Computed values

CuCr₅Se₈ in I4̄m2, Co dopant on a Cr site (Co_Cr) (4-fold site), 1 of 10 replaced; PBEsol+DMFT; highest long-lived on-site d-electron moment in the paramagnetic (PM) phase: 3.913 μ_B; highest instantaneous on-site magnetic moment of the d electrons: 4.068 μ_B
BaRh₃Sn₂ in P6/mmm, ε_biax = -1% in the (112̄0) plane; PBEsol+DMFT; highest long-lived on-site d-electron moment in the paramagnetic (PM) phase: 0.044 μ_B; highest instantaneous on-site magnetic moment of the d electrons: 1.093 μ_B; quasi-particle mass in units of the bare band mass: 1.093
AgNi₂VS₄ in P4̄2m; PBEsol+DMFT; highest long-lived on-site d-electron moment in the paramagnetic (PM) phase: 0.457 μ_B; highest instantaneous on-site magnetic moment of the d electrons: 1.765 μ_B; quasi-particle mass in units of the bare band mass: 1.971
MgMnPt₂ in Pmmm, uniaxial strain ∥ [110]: +2.25%; PBEsol+DMFT; highest long-lived on-site d-electron moment in the paramagnetic (PM) phase: 3.971 μ_B; highest instantaneous on-site magnetic moment of the d electrons: 4.061 μ_B
BaSrTaNbO6 in F-43m; PBEsol+DMFT; highest long-lived on-site d-electron moment in the paramagnetic (PM) phase: 0.358 μ_B; highest instantaneous on-site magnetic moment of the d electrons: 1.575 μ_B; quasi-particle mass in units of the bare band mass: 1.265
Ba₂MnB₂O₆ in C2/m; PBEsol+DMFT (remark: not the ground state); highest long-lived on-site d-electron moment in the paramagnetic (PM) phase: 4.860 μ_B; highest instantaneous on-site magnetic moment of the d electrons: 4.874 μ_B
Co₃Pt₃Cu in Cm, shear strain of +2.25% between the [001] and [010] directions; PBEsol+DMFT; highest long-lived on-site d-electron moment in the paramagnetic (PM) phase: 1.351 μ_B; highest instantaneous on-site magnetic moment of the d electrons: 1.799 μ_B; quasi-particle mass in units of the bare band mass: 2.962
TaMo₂CrN₂ in P4mm, W dopant on a Ta site (W_Ta), 1 of 4 replaced; PBEsol+DMFT; highest long-lived on-site d-electron moment in the paramagnetic (PM) phase: 1.833 μ_B; highest instantaneous on-site magnetic moment of the d electrons: 2.502 μ_B
Ni₃Al₃Ga in R3̄m; PBEsol+DMFT; highest long-lived on-site d-electron moment in the paramagnetic (PM) phase: 0.041 μ_B; highest instantaneous on-site magnetic moment of the d electrons: 0.932 μ_B; quasi-particle mass in units of the bare band mass: 1.117
Y₂Co₅As₂ in P4/mmm, at the lattice parameters of Y₂Co₅P₂; PBEsol+DMFT; highest long-lived on-site d-electron moment in the paramagnetic (PM) phase: 0.562 μ_B; highest instantaneous on-site magnetic moment of the d electrons: 1.480 μ_B; quasi-particle mass in units of the bare band mass: 1.698
Cu₂NiO₃ in Pmmn; PBEsol+DMFT (remark: not the ground state); highest long-lived on-site d-electron moment in the paramagnetic (PM) phase: 1.870 μ_B; highest instantaneous on-site magnetic moment of the d electrons: 1.903 μ_B
MgMoN₂ in P6₃mc; PBEsol+DMFT; highest long-lived on-site d-electron moment in the paramagnetic (PM) phase: 0.000 μ_B; highest instantaneous on-site magnetic moment of the d electrons: 1.654 μ_B
Rb₃CoH₆ in Fm3̄m; PBEsol+DMFT; highest long-lived on-site d-electron moment in the paramagnetic (PM) phase: 0.000 μ_B; highest instantaneous on-site magnetic moment of the d electrons: 1.185 μ_B
Ba2CrNbO6 in Fm-3m, +1.6% uniaxial strain along [111]; PBEsol+DMFT (remark: not the ground state); highest long-lived on-site d-electron moment in the paramagnetic (PM) phase: 2.888 μ_B; highest instantaneous on-site magnetic moment of the d electrons: 3.047 μ_B
trirutile Ta₂VO₆, Mo dopant on a vanadium site (Mo_V), 1 of 4 replaced; PBEsol+DMFT (remark: not the ground state); highest long-lived on-site d-electron moment in the paramagnetic (PM) phase: 2.895 μ_B; highest instantaneous on-site magnetic moment of the d electrons: 2.997 μ_B
RuFeP₂ in P2₁/m, (001) biaxial strain, ε∥ = +1%, ε⊥ = 0; PBEsol+DMFT; highest long-lived on-site d-electron moment in the paramagnetic (PM) phase: 0.334 μ_B; highest instantaneous on-site magnetic moment of the d electrons: 1.659 μ_B; quasi-particle mass in units of the bare band mass: 1.457